Computed values

With r2SCAN, we obtain for the silver aluminum chromium sulfide Ag<sub>2</sub>AlCr<sub>2</sub>S<sub>6</sub> (C2/m, No. 12) (calculated at 300 K) a median heat-carrier MFP of 28 nm, a median v<sub>g</sub> of heat-carrying phonons of 3.3 km s⁻¹ and a median lifetime of the phonons responsible for heat conduction of 7.3 ps. Calculations on ZnMnIrO6 (P-31c) (at 300 K) with r2SCAN+U yield a median heat-carrier MFP of 57 nm, a median v<sub>g</sub> of heat-carrying phonons of 3.0 km s⁻¹ and a median lifetime of the phonons responsible for heat conduction of 15 ps. Calculations on γ-TeO<sub>2</sub> (calculated at 300 K) with r2SCAN yield a median heat-carrier MFP of 23 nm, a median v<sub>g</sub> of heat-carrying phonons of 2.1 km s⁻¹ and a median lifetime of the phonons responsible for heat conduction of 11 ps. With r2SCAN+rVV10, we obtain for CaIn2Se4 (Cccm) (at 600 K) a median heat-carrier MFP of 7.1 nm, a median v<sub>g</sub> of heat-carrying phonons of 1.8 km s⁻¹ and a median lifetime of the phonons responsible for heat conduction of 3.4 ps.